First-principles data

At₃KRb₂ (space group P-3m1, #164) | r2SCAN shifted to the HSE06 gap with spin–orbit coupling | direct optical absorption onset E_onset at 1 μm⁻¹ 3.11 eV | calculated optical absorption onset relative to E_g 0.02 eV | direct optical absorption onset E_onset at 10 μm⁻¹ 4.44 eV | direct absorption coefficient at 589 nm 0.00 per μm | ideal solar conversion efficiency of a 0.5 micron thick PV cell without phonon-assisted absorption 3.2 %